Calculated properties

crystal  symmetry  method  remark  result
tetragonal Mo4 Ta3 Ti2  I4/mmm, no. 139  r2SCAN  -  unit cell volume 295.7 Å³; number of formula units Z 2
monoclinic Co2 Fe3 Mn2  Cm, no. 8  r2SCAN  doubtful  unit cell volume 170.7 Å³; number of atoms in the cell 14
monoclinic As2 Ni8 P1  C2/m, no. 12  PBEsol  -  unit cell volume (Z = 2) 247.0 Å³
orthorhombic Co1 F3 Na1  Cmcm, no. 63  PET-OMat-S (machine-learned potential)  -  unit cell volume 238.8 Å³; number of formula units Z 4
tetragonal Au1 Li1 Sb1  P4/nmm, no. 129  PET-OMAD-S (machine-learned potential)  -  unit cell volume (Z = 2) 131.1 Å³
cubic Co4 Nb1 Pt1  F-43m, no. 216  r2SCAN  -  unit cell volume 301.9 Å³; number of formula units Z 4
orthorhombic Mo5 Nb1  Cmmm, no. 65  WC  -  unit cell volume (Z = 2) 189.8 Å³
cubic tin tetrahydride (SnH4)  I-43m, no. 217  HSE06+D3  -  unit cell volume 176.9 Å³; number of atoms in the cell 10; volume per atom 17.69 Å³
triclinic Ga2 S2 Se1 Te1 Zn1  P1, no. 1  r2SCAN  -  unit cell volume (7 atoms) 169.5 Å³; volume per atom 24.21 Å³
ilmenite-type NiMnO3  -  r2SCAN+U  -  unit cell volume (hexagonal axes) 284.1 Å³; number of atoms in the cell 30
cubic O1 S3 Zn4  P-43m, no. 215  PET-OMAD-S (machine-learned potential)  -  unit cell volume 137.0 Å³; number of formula units Z 1; volume per atom 17.12 Å³
alpha-Ta5Si3  I4/mcm  vdW-DF-cx  -  unit cell volume (Z = 4) 502.4 Å³
monoclinic As4 Bi4 S3 Se8 Te1  Pm, no. 6  MACE-MPA-0+D3(BJ) (machine-learned potential)  -  unit cell volume 514.3 Å³; number of atoms in the cell 20; volume per atom 25.71 Å³
tetragonal Au2 Mg1 Sc1  P4/mmm, no. 123  LDA  -  unit cell volume 70.21 Å³; number of formula units Z 1; volume per atom 17.55 Å³
tetragonal Fe1 Ni1 Pt2  P4/mmm, no. 123  r2SCAN  -  unit cell volume 54.10 Å³; number of formula units Z 1; volume per atom 13.52 Å³
trigonal Ba1 Fe4 Mn1 O8  P-31m, no. 162  r2SCAN+U  -  unit cell volume (Z = 1) 182.3 Å³
L12 MnNi3  -  PW91  -  unit cell volume (4 atoms) 45.31 Å³; volume per atom 11.33 Å³
TlGeBr3  Pnma  r2SCAN+rVV10  -  unit cell volume 593.2 Å³; number of atoms in the cell 20; volume per atom 29.66 Å³
InAsP2Se6  P21  MACE-MPA-0 (machine-learned potential)  doubtful: it relaxed to a cell whose proportions differ from the given one's by over 8%  unit cell volume (20 atoms) 602.2 Å³; volume per atom 30.11 Å³
hexagonal scandium mononitride (ScN)  P-6m2, no. 187  PBEsol  -  unit cell volume 22.98 Å³; number of atoms in the cell 2
Bi2O2(TeO3)  Aem2  r2SCAN+D4  -  unit cell volume 1052 Å³; number of formula units Z 8; volume per atom 16.44 Å³
Hf3TiN5  Cm  r2SCAN  -  unit cell volume (Z = 2) 219.4 Å³
orthorhombic Mg2 S1 Se2 Zn1  Cmc21, no. 36  r2SCAN  -  unit cell volume (24 atoms) 572.9 Å³
tetragonal Cu1 In3 P2 S2  P-4m2, no. 115  r2SCAN+rVV10  -  unit cell volume 185.4 Å³; number of formula units Z 1